Cs$_{2}$NaInClF$_{5}$ (#107)
functional: HSE
unit-cell volume: 409.7 Å³
number of atoms in the cell: 20

Sr6In2GaSi3 (C2)
functional: HSE
unit-cell volume (24 atoms): 751.4 Å³
volume per atom: 31.31 Å³

MgSnO$_{2}$ (#99)
functional: PBE+D3(BJ)
unit-cell volume: 68.30 Å³
number of formula units Z: 1

ilmenite-type MgGeO3 (R-3)
functional: LDA
unit-cell volume (hexagonal axes): 285.1 Å³
number of atoms in the cell: 30
volume per atom: 9.503 Å³

NaCu$_{2}$VSe$_{4}$ (#111)
functional: mBEEF
unit-cell volume: 220.8 Å³
number of formula units Z: 1
volume per atom: 27.61 Å³

CoFe (#38)
functional: GGA-PBEsol
unit-cell volume: 130.6 Å³
number of formula units Z: 6

LiAg$_{3}$Mg$_{4}$Zn$_{4}$Al$_{4}$O$_{16}$ (#1)
functional: r²SCAN
unit-cell volume (Z = 1): 381.4 Å³

Tl3OI (Pm-3m)
functional: LDA
unit-cell volume: 138.0 Å³
number of atoms in the cell: 5

In$_{3}$GaSe$_{3}$S (#156)
functional: PBE+D3(BJ)
unit-cell volume: 218.4 Å³
number of atoms in the cell: 8
volume per atom: 27.31 Å³

Au$_{2}$TlP$_{2}$ (#63)
functional: r²SCAN
unit-cell volume: 424.6 Å³
number of formula units Z: 4

MnCr$_{3}$Co$_{4}$Ge$_{4}$ (#12)
functional: GGA-PBEsol
unit-cell volume: 283.2 Å³
number of atoms in the cell: 24

wurtz-stannite Ag$_{2}$CdSnS$_{4}$
functional: r2SCAN+rVV10
unit-cell volume: 386.9 Å³
number of formula units Z: 2
volume per atom: 24.18 Å³

Ba$_{2}$CaPbS$_{4}$ (#10)
functional: r2SCAN+rVV10
unit-cell volume (8 atoms): 227.6 Å³

Cu2InScO4 (P-3m1)
functional: MACE-MPA-0 (machine-learned potential)
unit-cell volume: 109.9 Å³
number of formula units Z: 1

Ba4Te3O (Pm-3m)
functional: HSE12
unit-cell volume (8 atoms): 315.1 Å³

La2Ag3AuSi4 (C222)
functional: HSE
unit-cell volume (Z = 2): 392.9 Å³
volume per atom: 19.64 Å³